| Compound | Symmetry | Theory | Reflectance at a wavelength of 450 nm [%] | Reflectance at a wavelength of 550 nm [%] | Reflectance at a wavelength of 633 nm [%] | Reflectance at a wavelength of 650 nm [%] |
|---|---|---|---|---|---|---|
| LaScSi3 | Cmcm, No. 63 | DFT-r2SCAN | 42 | 54 | 56 | 56 |
| ScCoC | C2/m, No. 12 | DFT-r2SCAN | 49 | 50 | 53 | 54 |
| EuRu4P12 | Im-3, No. 204 | DFT-r2SCAN | 44 | 39 | 40 | 40 |
| Sc3Pd4Ge4 | Immm, No. 71 | DFT-r2SCAN | 49 | 51 | 51 | 51 |
| Zr6GaBi2 | P-62m, No. 189 | DFT-r2SCAN | 45 | 46 | 57 | 57 |
| YAu | Cmcm | DFT-r2SCAN | 47 | 61 | 63 | 64 |
| CuAg2Zn | P4mm, No. 99 | DFT-r2SCAN | 72 | 91 | 93 | 93 |
| La2SbTe | Pmmn, No. 59 | r2SCAN+rVV10 | 32 | 31 | 28 | 28 |
| Mg2Pd5As | Pbam, No. 55 | DFT-r2SCAN | 55 | 60 | 60 | 61 |
| Li2PtGa | F-43m | DFT-r2SCAN | 62 | 76 | 85 | 87 |
| ZnAl4 | I4/m | DFT-r2SCAN | 89 | 87 | 83 | 82 |
| Sc2Fe3Ge | P63/mmc, No. 194 | DFT-r2SCAN | 53 | 54 | 57 | 58 |
| BaCaLa2Rh | P4/mmm, No. 123 | DFT-r2SCAN | 48 | 51 | 53 | 53 |
| MoIr5 | P-62m | DFT-r2SCAN | 67 | 67 | 68 | 68 |
| Ca2Cu15Al2 | R-3m | DFT-r2SCAN | 62 | 68 | 72 | 74 |
| Zr2PdGa3 | P63/mmc, No. 194 | DFT-r2SCAN | 47 | 50 | 49 | 49 |
| Ca2Ga3Ge | Pmm2, No. 25 | DFT-r2SCAN | 47 | 50 | 42 | 41 |
| Mg2Pd4Zn3 | C2/m, No. 12 | DFT-r2SCAN | 51 | 68 | 74 | 75 |
| Ca2LaInTe4 | P2/m | r2SCAN+rVV10 | 33 | 31 | 30 | 30 |
| YAg2Sb2 | Cmcm, No. 63 | DFT-r2SCAN | 48 | 46 | 47 | 48 |
| Ni3AgSi6 | R-3m, No. 166 | DFT-r2SCAN | 46 | 50 | 49 | 49 |
| filled skutterudite SmFe4P12 | - | DFT-r2SCAN | 46 | 46 | 47 | 48 |
| LaAl4 | I4/mmm, No. 139 | DFT-r2SCAN | 63 | 58 | 60 | 59 |
| Ta5W | Cmmm | DFT-r2SCAN | 45 | 44 | 47 | 49 |
| Cu5Al3 | Cmmm | DFT-r2SCAN | 61 | 60 | 55 | 54 |
| GdPt2In | P63/mmc, No. 194 | DFT-r2SCAN | 42 | 45 | 53 | 55 |
| Sr2Ag2Al | C2/m, No. 12 | DFT-r2SCAN | 63 | 59 | 64 | 65 |
| TiWCrMn | F-43m, No. 216 | DFT-r2SCAN | 61 | 59 | 57 | 57 |
| Fe2Co2Al | R-3m, No. 166 | DFT-r2SCAN | 49 | 54 | 57 | 56 |
| BaNiIrCu | R3m, No. 160 | DFT-r2SCAN | 55 | 52 | 51 | 50 |
| Cu2TaS4 | P-42m | r2SCAN+rVV10 | 26 | 18 | 18 | 19 |
| CuAu4Si | P4/mmm, No. 123 | DFT-r2SCAN | 61 | 72 | 81 | 82 |